Simulation summary

Calculations on antisite Se on the In sublattice in In2Se3 (No. 9) (4a (0.03, 0.26, 0.5), allowed μ_i giving the lowest defect ΔH_f) with r2SCAN+rVV10 with HSE06 band edges (remark: further charges may be stable) yield a defect formation energy at the valence band maximum (q = +3) of 0.78 eV, a defect formation energy at the valence band maximum (q = +2) of 0.93 eV, a defect formation energy at the valence band maximum (q = +1) of 0.94 eV, a defect formation energy at the valence band maximum (q = 0) of 1.20 eV and a defect formation energy at the valence band maximum (q = -1) of 1.88 eV.

With r2SCAN+rVV10 with HSE06 band edges, we obtain for interstitial Te in ScInTe3 (No. 36) (defect formation energy minimized over growth conditions) (remark: further charges may be stable) a defect formation energy at the valence band maximum (q = -2) of 3.80 eV.

With r2SCAN+rVV10 with HSE06 band edges, we obtain for interstitial Se in B3 MgSe (defect formation energy minimized over growth conditions) a defect formation energy at the valence band maximum (q = +3) of 1.37 eV, a defect formation energy at the valence band maximum (q = +2) of 0.70 eV, a defect formation energy at the valence band maximum (q = +1) of 0.86 eV, a defect formation energy at the valence band maximum (q = 0) of 1.54 eV, a defect formation energy at the valence band maximum (q = -1) of 5.51 eV and a defect formation energy at the valence band maximum (q = -2) of 8.47 eV.

With r2SCAN+rVV10 with HSE06 band edges, we obtain for a Rb vacancy in Rb2Se2 (No. 189) (at (0.65, 0, 0.5), Wyckoff 3g, synthesis conditions most conducive to this defect) (remark: further charges may be stable) a defect formation energy at the valence band maximum (q = 0) of 0.81 eV and a defect formation energy at the valence band maximum (q = -1) of 2.00 eV.

With r2SCAN with HSE06 band edges, we obtain for interstitial H in RbZnBe3F9 (No. 188) (defect formation energy minimized over growth conditions) (remark: further charges may be stable) a defect formation energy at the valence band maximum (q = +1) of -2.74 eV, a defect formation energy at the valence band maximum (q = 0) of 3.18 eV and a defect formation energy at the valence band maximum (q = -1) of 9.09 eV.

Calculations on a Cu vacancy in Cu2HgO4 (No. 88) (in equilibrium with the host's decomposition products) with r2SCAN with HSE06 band edges (remark: further charges may be stable) yield a defect formation energy at the valence band maximum (q = +1) of 1.02 eV, a defect formation energy at the valence band maximum (q = -1) of 3.88 eV, a defect formation energy at the valence band maximum (q = -2) of 6.36 eV and a defect formation energy at the valence band maximum (q = -3) of 8.07 eV.

With r2SCAN with HSE06 band edges, we obtain for Ni on Li's site in Li3SbO4 (P2/c) (site 2e at 0 0.65 0.25, in the growth that favours it most) (remark: further charges may be stable) a defect formation energy at the valence band maximum (q = +3) of -4.39 eV, a defect formation energy at the valence band maximum (q = +2) of -4.00 eV, a defect formation energy at the valence band maximum (q = +1) of -2.68 eV and a defect formation energy at the valence band maximum (q = 0) of 2.21 eV.

Calculations on antisite N on the In sublattice in InGa7N8 (No. 8) (in equilibrium with the host's decomposition products) with r2SCAN with HSE06 band edges yield a defect formation energy at the valence band maximum (q = +2) of 4.09 eV, a defect formation energy at the valence band maximum (q = +1) of 4.71 eV and a defect formation energy at the valence band maximum (q = 0) of 6.61 eV.